Crystal	Space group	Case	Theory	Remark	Result	expt.
Ta2SeS3	P-6m2	-	r2SCAN+rVV10	-	energy above hull 13 meV/atom; cohesive energy 5.90 eV/atom; states at Fermi level 0.47 per eV per atom; unenhanced Sommerfeld coefficient 6.66 mJ/(mol K²); density 7.31 g/cm³; formation energy with spin-orbit coupling -1.129 eV/atom	-
La2VAgN	P4/mmm	-	r²SCAN	-	energy above hull 35 meV/atom; cohesive energy 4.76 eV/atom; states at Fermi level 0.48 per eV per atom; unenhanced Sommerfeld coefficient 5.60 mJ/(mol K²); density 6.77 g/cm³	-
La2Ni2SnSiAs2	P4mm	+1% biaxial strain in the (001) plane, other dimensions held	PBEsol+DMFT	-	electronic heat capacity coefficient γ 13.624 mJ/(mol K²)	-
tau7-Fe2Al3Si3	-	-	r²SCAN	-	isochoric heat capacity (50 K) 17.6 J/(mol K); isochoric heat capacity (100 K) 68.8 J/(mol K); isochoric heat capacity (200 K) 140.0 J/(mol K); isochoric heat capacity (298 K) 168.0 J/(mol K); isochoric heat capacity (600 K) 191.2 J/(mol K); isochoric heat capacity (1000 K) 196.0 J/(mol K)	-
SmAgAs2	Pnma	-	r²SCAN	-	energy above hull 5 meV/atom; states at Fermi level 0.11 per eV per atom; unenhanced Sommerfeld coefficient 1.08 mJ/(mol K²); density 7.94 g/cm³	-
a-Sb–Te–Se–S (53 at.% Sb, 22 at.% Te, 7 at.% Se and 18 at.% S)	-	-	r2SCAN+rVV10	a learned potential made the glass	vibrational entropy at 300 K 5.47 k_B per atom; zero-point energy 21.9 meV/atom	-
YAm2O6	Immm	-	r²SCAN	-	energy above hull 0.0 meV/atom; cohesive energy 6.02 eV/atom; states at Fermi level 0.44 per eV per atom; unenhanced Sommerfeld coefficient 9.45 mJ/(mol K²); density 9.75 g/cm³; formation energy with spin-orbit coupling -3.259 eV/atom	-
MoB	I41/amd	-	PBEsol+DMFT at 600 K with a fixed double counting, paramagnetic	-	paramagnet's gap by DMFT 0.0 eV; mass enhancement by DMFT 1.08; electronic heat capacity coefficient γ by DMFT, per formula unit 1.6 mJ/(mol K²); largest instantaneous local moment along one axis by DMFT 1.72 μB; paramagnet's largest lasting local moment along one axis by DMFT 0.02 μB	band gap = 0 eV (α, metallic, no gap); MoB (phase not stated): Sommerfeld coefficient = 2.32 mJ/(mol K²)
RbScO2	P6_3/mmc	-	r²SCAN	-	vibrational entropy (50 K) 6.0 J/(mol K); vibrational entropy (100 K) 23.6 J/(mol K); vibrational entropy (200 K) 60.8 J/(mol K); vibrational entropy (298 K) 92.0 J/(mol K); vibrational entropy (600 K) 155.2 J/(mol K); vibrational entropy (1000 K) 204.4 J/(mol K)	-
TiWAs2	Imm2	-	r²SCAN	-	energy above hull 57 meV/atom; cohesive energy 5.11 eV/atom; states at Fermi level 0.09 per eV per atom; unenhanced Sommerfeld coefficient 0.88 mJ/(mol K²); density 9.67 g/cm³; formation energy with spin-orbit coupling -0.501 eV/atom	-
Y3In5O12	Ia-3d	-	r²SCAN	-	vibrational entropy (50 K) 34 J/(mol K); vibrational entropy (100 K) 126 J/(mol K); vibrational entropy (200 K) 306 J/(mol K); vibrational entropy (298 K) 454 J/(mol K); vibrational entropy (600 K) 762 J/(mol K); vibrational entropy (1000 K) 1008 J/(mol K)	-
Ba3SrZn4	P4/mmm	-	r²SCAN	-	energy above hull 38 meV/atom; cohesive energy 1.88 eV/atom; states at Fermi level 0.70 per eV per atom; unenhanced Sommerfeld coefficient 13.28 mJ/(mol K²); density 4.84 g/cm³	-
ScMgSn	I4/mmm	-	r²SCAN	-	energy above hull 0.0 meV/atom; cohesive energy 3.53 eV/atom; states at Fermi level 0.32 per eV per atom; unenhanced Sommerfeld coefficient 2.25 mJ/(mol K²); density 4.54 g/cm³; formation energy with spin-orbit coupling -0.532 eV/atom	-
LaAu4Ga4	P4_2/nmc	-	r²SCAN	-	energy above hull 55 meV/atom; cohesive energy 3.69 eV/atom; states at Fermi level 0.40 per eV per atom; unenhanced Sommerfeld coefficient 8.46 mJ/(mol K²); density 11.35 g/cm³; formation energy with spin-orbit coupling -0.488 eV/atom	-
BaCaAu	Pbca	-	r²SCAN	-	energy above hull 11 meV/atom; cohesive energy 3.11 eV/atom; states at Fermi level 0.80 per eV per atom; unenhanced Sommerfeld coefficient 5.70 mJ/(mol K²); density 5.73 g/cm³; formation energy with spin-orbit coupling -0.609 eV/atom	-
Ba2Cu2ZrSe5	C2/m	-	r2SCAN+rVV10	-	isochoric heat capacity (50 K) 107 J/(mol K); isochoric heat capacity (100 K) 188 J/(mol K); isochoric heat capacity (200 K) 231 J/(mol K); isochoric heat capacity (298 K) 241 J/(mol K); isochoric heat capacity (600 K) 247 J/(mol K); isochoric heat capacity (1000 K) 249 J/(mol K)	-